At the HSE level, CuNiFeTe3 (P21/m) shows a calculated electronic band gap of 0.00 eV.

According to rVV10, Ti3Te2 (I4/mmm) (on the lattice of Hf3Te2) has a calculated electronic band gap of 0.00 eV.

At the HSE level, Sr7Ir4O19 (P-1) shows a calculated electronic band gap of 1.89 eV.

At the HSE level, VZn5Ag2 (No. 139) (on the lattice of VAu5Ag2) shows a calculated electronic band gap of 0.00 eV.

Experimentally, CdSnAs2 (I-42d) has a band gap of 0.26 eV (chalcopyrite, 298 K). At the HSE level, chalcopyrite CdSnAs2 (I-42d) shows a calculated electronic band gap of 0.28 eV.

Experimentally, HfSiO4 (amorphous) has a band gap of 6.0 eV. At the GW (G0W0@r2SCAN) level, HfSiO4 (I41/amd) shows a calculated electronic band gap of 8.22 eV.

At the vdW-DF3-opt1 level, wolframite indium orthotantalate (No. 13) shows a calculated electronic band gap of 3.62 eV.

At the GGA-PBEsol level, a (010)-oriented TaNbMnB4 surface (No. 44) (8.0 Å film) shows a calculated electronic band gap of 0.00 eV.

According to r²SCAN, CrReAl (No. 107) has a calculated electronic band gap of 0.00 eV.

At the DD-RSH-CAM level, C12H12S4 (No. 14) shows a calculated electronic band gap of 3.39 eV.

According to HSE, AgPu4O12 (No. 12) has a calculated electronic band gap of 1.15 eV.

At the GGA-PBEsol level, spinel ZnGa2O4 (Fd-3m) shows a calculated electronic band gap of 2.47 eV.